BaLaAuTe₃ (Cmcm) | r²SCAN + SOC (remark: The undoped crystal's own electrons and holes change the coefficient by 10 μV/K or more up to 10¹⁸ per cm³ at 900 K, and the second set's often at heavier doping and lower temperature too. Those values hang on the gap, and on giving electrons and holes the same relaxation time. r2SCAN usually makes a gap too narrow. HSE06 gives these bands a gap of 1.17 eV) | σ_a/τ (undoped, 600 K) 0.00046 ×10¹⁸ per Ω m s | σ_a/τ (undoped, 900 K) 0.020 ×10¹⁸ per Ω m s | σ_bb/τ at zero doping and T = 600 K 0.00018 ×10¹⁸ per Ω m s | σ_bb/τ at zero doping and T = 900 K 0.0083 ×10¹⁸ per Ω m s | intrinsic electrical conductivity in the c direction divided by the relaxation time at 600 K 0.00020 ×10¹⁸ per Ω m s | intrinsic electrical conductivity in the c direction divided by the relaxation time at 900 K 0.0091 ×10¹⁸ per Ω m s
ZnSnSbAs (Cc) | HSE06 + SOC | intrinsic conductivity normalised by the relaxation time τ at 300 K 0.00011 ×10¹⁸ per Ω m s | intrinsic conductivity normalised by the relaxation time τ at 600 K 0.025 ×10¹⁸ per Ω m s | intrinsic conductivity normalised by the relaxation time τ at 900 K 0.20 ×10¹⁸ per Ω m s
La₂AuAs₂O (C2/m) | HSE06 + SOC | undoped σ/τ along the least conducting axis at 300 K 0.0031 ×10¹⁸ per Ω m s | undoped σ/τ along the least conducting axis at 600 K 0.13 ×10¹⁸ per Ω m s | undoped σ/τ along the least conducting axis at 900 K 0.59 ×10¹⁸ per Ω m s
AgGaSnTe₄ (I4̄) | r²SCAN + SOC (remark: The undoped crystal's own electrons and holes change the coefficient by 10 μV/K or more up to 10¹⁹ per cm³ at 900 K, and the second set's often at heavier doping and lower temperature too. Those values hang on the gap, and on giving electrons and holes the same relaxation time. r2SCAN usually makes a gap too narrow. HSE06 gives these bands a gap of 0.96 eV) | σ_a/τ (undoped, 300 K) 8.3e-06 ×10¹⁸ per Ω m s | σ_a/τ (undoped, 600 K) 0.0070 ×10¹⁸ per Ω m s | σ_a/τ (undoped, 900 K) 0.098 ×10¹⁸ per Ω m s | intrinsic electrical conductivity in the c direction divided by the relaxation time at 300 K 6.9e-06 ×10¹⁸ per Ω m s | intrinsic electrical conductivity in the c direction divided by the relaxation time at 600 K 0.0072 ×10¹⁸ per Ω m s | intrinsic electrical conductivity in the c direction divided by the relaxation time at 900 K 0.10 ×10¹⁸ per Ω m s
Cu₄In₃AlSe₈ (P1) | r²SCAN + SOC (remark: The undoped crystal's own electrons and holes change the coefficient by 10 μV/K or more up to 10¹⁹ per cm³ at 600 K and up to 10²⁰ at 900 K, and the second set's often at heavier doping and lower temperature too. Those values, of which some even have their sign reversed, hang on the gap, and on giving electrons and holes the same relaxation time. r2SCAN usually makes a gap too narrow. HSE06 gives these bands a gap of 1.01 eV) | intrinsic electrical conductivity in the most conductive direction divided by the relaxation time at 300 K 0.0046 ×10¹⁸ per Ω m s | intrinsic electrical conductivity in the most conductive direction divided by the relaxation time at 600 K 0.23 ×10¹⁸ per Ω m s | intrinsic electrical conductivity in the most conductive direction divided by the relaxation time at 900 K 1.0 ×10¹⁸ per Ω m s | second-highest principal conductivity over scattering time at 300 K without doping 0.0046 ×10¹⁸ per Ω m s | second-highest principal conductivity over scattering time at 600 K without doping 0.23 ×10¹⁸ per Ω m s | second-highest principal conductivity over scattering time at 900 K without doping 1.0 ×10¹⁸ per Ω m s
Ag₃SiP₇ (P2₁/m) | r²SCAN + SOC (remark: The undoped crystal's own electrons and holes change the coefficient by 10 μV/K or more up to 10¹⁸ per cm³ at 600 K and up to 10¹⁹ at 900 K, and the second set's often at heavier doping and lower temperature too. Those values hang on the gap, and on giving electrons and holes the same relaxation time. r2SCAN usually makes a gap too narrow. HSE06 gives these bands a gap of 0.96 eV) | intrinsic electrical conductivity in the most conductive direction divided by the relaxation time at 300 K 3.3e-05 ×10¹⁸ per Ω m s | intrinsic electrical conductivity in the most conductive direction divided by the relaxation time at 600 K 0.029 ×10¹⁸ per Ω m s | intrinsic electrical conductivity in the most conductive direction divided by the relaxation time at 900 K 0.35 ×10¹⁸ per Ω m s | second-highest principal conductivity over scattering time at 300 K without doping 2.9e-05 ×10¹⁸ per Ω m s | second-highest principal conductivity over scattering time at 600 K without doping 0.024 ×10¹⁸ per Ω m s | second-highest principal conductivity over scattering time at 900 K without doping 0.27 ×10¹⁸ per Ω m s
TlHgAsS₃ (Cmce) | r²SCAN + SOC | σ_a/τ (undoped, 900 K) 0.00052 ×10¹⁸ per Ω m s | σ_bb/τ at zero doping and T = 900 K 0.00038 ×10¹⁸ per Ω m s | intrinsic electrical conductivity in the c direction divided by the relaxation time at 900 K 0.0012 ×10¹⁸ per Ω m s
Sb₂AsSe₂ (C2/m) | r²SCAN + SOC (remark: The undoped crystal's own electrons and holes change the coefficient by 10 μV/K or more up to 10¹⁹ per cm³ at 300 K, up to 10¹⁹ at 600 K and up to 10²⁰ at 900 K, and the second set's often at heavier doping and lower temperature too. Those values, of which some even have their sign reversed, hang on the gap, and on giving electrons and holes the same relaxation time. r2SCAN usually makes a gap too narrow. HSE06 gives these bands a gap of 0.29 eV) | intrinsic electrical conductivity in the most conductive direction divided by the relaxation time at 300 K 0.39 ×10¹⁸ per Ω m s | intrinsic electrical conductivity in the most conductive direction divided by the relaxation time at 600 K 2.8 ×10¹⁸ per Ω m s | intrinsic electrical conductivity in the most conductive direction divided by the relaxation time at 900 K 7.0 ×10¹⁸ per Ω m s | second-highest principal conductivity over scattering time at 300 K without doping 0.11 ×10¹⁸ per Ω m s | second-highest principal conductivity over scattering time at 600 K without doping 0.75 ×10¹⁸ per Ω m s | second-highest principal conductivity over scattering time at 900 K without doping 1.8 ×10¹⁸ per Ω m s
Ca₂Sb₂O₂Se₃ (C2/m) | r²SCAN + SOC (remark: The undoped crystal's own electrons and holes change the coefficient by 10 μV/K or more up to 10¹⁸ per cm³ at 600 K and up to 10¹⁹ at 900 K, and the second set's often at heavier doping and lower temperature too. Those values hang on the gap, and on giving electrons and holes the same relaxation time. r2SCAN usually makes a gap too narrow. HSE06 gives these bands a gap of 0.63 eV) | intrinsic electrical conductivity in the most conductive direction divided by the relaxation time at 300 K 0.0014 ×10¹⁸ per Ω m s | intrinsic electrical conductivity in the most conductive direction divided by the relaxation time at 600 K 0.21 ×10¹⁸ per Ω m s | intrinsic electrical conductivity in the most conductive direction divided by the relaxation time at 900 K 1.4 ×10¹⁸ per Ω m s | second-highest principal conductivity over scattering time at 300 K without doping 0.00058 ×10¹⁸ per Ω m s | second-highest principal conductivity over scattering time at 600 K without doping 0.092 ×10¹⁸ per Ω m s | second-highest principal conductivity over scattering time at 900 K without doping 0.68 ×10¹⁸ per Ω m s
LaBiO4 (I41/a) | r²SCAN + SOC | intrinsic conductivity normalised by the relaxation time τ at 900 K 0.00054 ×10¹⁸ per Ω m s
MgOs3B4 (Cmcm) | HSE06 + SOC | σ_a/τ (undoped, 300 K) 300 ×10¹⁸ per Ω m s | σ_a/τ (undoped, 600 K) 300 ×10¹⁸ per Ω m s | σ_a/τ (undoped, 900 K) 290 ×10¹⁸ per Ω m s | σ_bb/τ at zero doping and T = 300 K 71 ×10¹⁸ per Ω m s | σ_bb/τ at zero doping and T = 600 K 70 ×10¹⁸ per Ω m s | σ_bb/τ at zero doping and T = 900 K 69 ×10¹⁸ per Ω m s
Cu2CdGeSe4 (Pc) | r²SCAN + SOC (remark: The undoped crystal's own electrons and holes change the coefficient by 10 μV/K or more up to 10¹⁸ per cm³ at 300 K, up to 10¹⁹ at 600 K and up to 10²⁰ at 900 K, and the second set's often at heavier doping and lower temperature too. Those values, of which some even have their sign reversed, hang on the gap, and on giving electrons and holes the same relaxation time. r2SCAN usually makes a gap too narrow. HSE06 gives these bands a gap of 0.85 eV) | undoped σ/τ along the least conducting axis at 300 K 0.037 ×10¹⁸ per Ω m s | undoped σ/τ along the least conducting axis at 600 K 0.47 ×10¹⁸ per Ω m s | undoped σ/τ along the least conducting axis at 900 K 1.3 ×10¹⁸ per Ω m s
ordered Mg₀.₂Cd₀.₈O (I4/m) | r²SCAN + SOC (remark: The undoped crystal's own electrons and holes change the coefficient by 10 μV/K or more up to 10¹⁹ per cm³ at 600 K and up to 10²⁰ at 900 K, and the second set's often at heavier doping and lower temperature too. Those values, of which some even have their sign reversed, hang on the gap, and on giving electrons and holes the same relaxation time. r2SCAN usually makes a gap too narrow. HSE06 gives these bands a gap of 1.33 eV) | σ_a/τ (undoped, 600 K) 0.072 ×10¹⁸ per Ω m s | σ_a/τ (undoped, 900 K) 0.65 ×10¹⁸ per Ω m s | intrinsic electrical conductivity in the c direction divided by the relaxation time at 600 K 0.089 ×10¹⁸ per Ω m s | intrinsic electrical conductivity in the c direction divided by the relaxation time at 900 K 0.81 ×10¹⁸ per Ω m s
Ba₃Zn₂As₄ (C2/m) | r²SCAN + SOC (remark: The undoped crystal's own electrons and holes change the coefficient by 10 μV/K or more up to 10²⁰ per cm³ at 300 K, up to 10²⁰ at 600 K and up to 10²⁰ at 900 K, and the second set's often at heavier doping and lower temperature too. Those values, of which some even have their sign reversed, hang on the overlap, and on giving electrons and holes the same relaxation time. r2SCAN can close a real gap. HSE06 gives these bands no gap) | intrinsic conductivity normalised by the relaxation time τ at 300 K 12 ×10¹⁸ per Ω m s | intrinsic conductivity normalised by the relaxation time τ at 600 K 17 ×10¹⁸ per Ω m s | intrinsic conductivity normalised by the relaxation time τ at 900 K 20 ×10¹⁸ per Ω m s
Cu₂ZrTeSe₂ (C2/m) | HSE06 + SOC | undoped σ/τ along the least conducting axis at 300 K 8.6e-06 ×10¹⁸ per Ω m s | undoped σ/τ along the least conducting axis at 600 K 0.0052 ×10¹⁸ per Ω m s | undoped σ/τ along the least conducting axis at 900 K 0.051 ×10¹⁸ per Ω m s
Cd2TeS (R3m) | HSE06 + SOC | intrinsic conductivity normalised by the relaxation time τ at 300 K 1e-05 ×10¹⁸ per Ω m s | intrinsic conductivity normalised by the relaxation time τ at 600 K 0.0090 ×10¹⁸ per Ω m s | intrinsic conductivity normalised by the relaxation time τ at 900 K 0.11 ×10¹⁸ per Ω m s